Ir₂EuSi₂ (space group I4/mmm) by DFT (r2SCAN) (remark: the magnetic order is undecided) → total magnetization 0.00 μB per formula unit
Mn₂VTiB₂ (space group Fmm2) by DFT-PBE → total magnetic moment 0.36 μB/formula unit
LaNiO3 (space group P4/mbm) by WC → net magnetisation per formula unit 0.41 Bohr magnetons
CrFeZnTl (space group P4mm) by PBE+rVV10L (remark: not the ground state) → magnetic moment 5.35 μB per formula unit
Co₄TaSc₃ (space group Im-3m) by DFT-PBE → net magnetisation per formula unit 2.18 Bohr magnetons
CoNi2Ga (space group P4/mmm) by LDA (VWN) → net moment 1.83 μB/formula unit
VMnAs₂ (space group P-3m1) by LAK (remark: other calculations of this phase find no net moment) → magnetic moment per formula unit 4.28 μB
CsTlSe (space group P63mc) by DFT-PBE → net moment per formula unit 0.00 μB
BaTeSe₂ (space group Pm) by DFT (r2SCAN) → magnetic moment per formula unit 0.00 μB
Co₅Rh₂ (space group R-3m) by DFT (r2SCAN) (remark: another spin order may be lower) → magnetic moment per formula unit 11.09 μB
NiMn₂Cr (space group Fm-3m) by OFR2 (remark: doubtful; another spin order may be lower) → net magnetisation per formula unit 4.98 Bohr magnetons
In₅Ru₂Mg₃ (space group Pm) by DFT (r2SCAN) → magnetic moment per formula unit 0.00 μB
AlCoFeV (space group F-43m) by optB88-vdW+SOC (remark: other calculations of this phase find no net moment) → total spin moment 0.98 μB/formula unit
AlNi₅P (space group P4/mmm) by DFT (r2SCAN) → total magnetization 0.00 μB per formula unit
Tl2CeP2S7 (space group P21/c) by OFR2 (remark: in its own antiferromagnetic order) → total magnetization 0.00 μB per formula unit
Cr₂CCl₂ (space group P-3m1) by DFT (r2SCAN) → total magnetization 0.00 μB per formula unit
full-Heusler TiMn2Ge (space group Fm-3m) by DFT (r2SCAN) (remark: doubtful) → total magnetic moment 4.02 μB per formula unit
VNbF₆ (space group Fm-3m) by r2SCAN+U → magnetic moment 0.00 μB per formula unit
Co2As2O7 (space group P21/c) by DFT (r2SCAN) → magnetic moment 0.00 μB per formula unit
SnCu₆O₈ (space group Fm-3m) by r2SCAN+U → net magnetisation per formula unit 0.00 Bohr magnetons
Y₂Ca₃Sb₄ (space group P4₁2₁2) by DFT (r2SCAN) → magnetic moment per formula unit 0.00 μB
Ba3Fe2O6 (space group R-3) by DFT (r2SCAN) → magnetic moment 0.00 μB/formula unit
Zn3O2Te (space group Pm) by r2SCAN+rVV10 → total spin moment per formula unit 0.00 μB
LaRhBiSb (space group P4/nmm) by DFT (r2SCAN) → net magnetic moment 0.4 μB per formula unit
Ti₃Bi₄O₁₂ (space group Cc) by DFT (r2SCAN) → net moment 0.00 μB/formula unit
Mn₂TiSi (space group Fm-3m) by BLYP → total magnetic moment per formula unit 1.97 μB
Ni₂CoMn (space group Pmm2) by DFT-PBEsol (remark: doubtful; another spin order may be lower) → total magnetic moment per formula unit 4.35 μB
MgAs2Te2Se2 (space group R-3m) by vdW-DF-cx → net magnetisation per formula unit 0.00 Bohr magnetons
GaRuO₄ (space group P2₁/c) by vdW-DF-cx (remark: other calculations of this phase find no net moment) → net magnetic moment 0.62 μB/formula unit
paraguanajuatite (Bi₂Se₃) by r2SCAN+rVV10 → total spin moment 0.00 μB/formula unit
Ga₂Ni₃La₅Si₃BrF (space group R3m) by DFT (r2SCAN) (remark: the magnetic order is undecided) → magnetic moment 0.11 μB per formula unit
tetragonal Ru₂Sr₃O₇ by r2SCAN+rVV10 → total spin moment 4.09 μB per formula unit